First-principles data

r2SCAN+rVV10 with HSE06 band edges gives tetragonal CdSnP2(110) grown on tetragonal KN3(112) a VBM of the film relative to the substrate of 2.22 eV and a CBM of the film relative to the substrate of -2.10 eV.
r2SCAN predicts that a P–vacancy defect pair (P_Ge–V_O) in quartz-type GeO2 (remark: P_Ge–v_O(+3) has rearranged away from the named sites; P_Ge–v_O(+3) may not be converged) has an E(+3/+1) - E_VBM of 1.65 eV.
r2SCAN gives the Y-Ni-In compound YNi2In3 (space group P6/mmm, #191) an In-site V_zz of -11.7 ×10²¹ V/m², an EFG asymmetry (In) of 0.44, a magnitude of e²qQ/h at the In site of 218 MHz and a highest ν_NQR(In) of 35.8 MHz.
PBEsol+DMFT predicts that SrCu2B2O6 (space group I4/mcm) (remark: not the ground state) has a highest long-lived on-site d-electron moment in the paramagnetic (PM) phase of 0.836 μ_B and a maximum equal-time d-shell moment of 0.931 μ_B.
r2SCAN predicts that a dilute Mg dopant on a Ti site in rock-salt TiC (remark: with a chemical potential of -1.96 eV for the replaced atom) has an enthalpy of solution from the pure element of 2.72 eV.
r2SCAN+U+rVV10 predicts that Mn2P4O13 (space group C2/c, #15) has a Mn-site V_zz of -2.14 ×10²¹ V/m², an EFG asymmetry (Mn) of 0.81, a magnitude of e²qQ/h at the Mn site of 17.1 MHz and a highest ν_NQR(Mn) of 4.66 MHz.
r2SCAN with the gap of HSE06, with independent particles gives ordered Mg0.75Zn0.25O (space group Pm-3m, #221) a largest principal refractive index in the long-wavelength limit of 1.79 and an E_0 (Wemple-DiDomenico model) of 11.3 eV.
r2SCAN+rVV10 gives NaTlAc2Te4 (sodium thallium actinium telluride) (space group P2/m, #10) an E_hull of 21 meV per atom, an energy of cohesion of 4.13 eV atom⁻¹, a mass per unit volume of 6.46 g cm⁻³ and an energy of formation including the spin-orbit interaction of -1.457 eV atom⁻¹.
r2SCAN+D3(BJ) gives ZrTiTe4 (space group P2/m) (-3% uniaxial strain along [001], other dimensions held) an energy difference ΔE with respect to the unstrained lattice of 7.319 meV per atom and a uniaxial stress (tension positive) of -2.772 GPa.
r2SCAN+rVV10 with HSE06 band edges predicts that SiC(100) [F-43m] grown on stannite-type Cu2CdSnTe4(001) has a VBM of the film relative to the substrate of -2.19 eV and a CBM of the film relative to the substrate of -0.47 eV.
r2SCAN with HSE06 band edges predicts that a F vacancy in Ruddlesden-Popper K3Zn2F7 (2b position, fractional coordinates 0, 0, 0.5, optimal growth conditions for forming the defect) has an E_form at the VBM (q = +1) of -3.26 eV, an E_form at the VBM (q = 0) of 1.92 eV and an E_form at the VBM (q = -1) of 6.50 eV.
r2SCAN predicts that the (01-11) surface of Lu-Pt-Ga compound LuPt2Ga2 (space group P-3m1, #164) has an E_surf of 1.08 J/m2.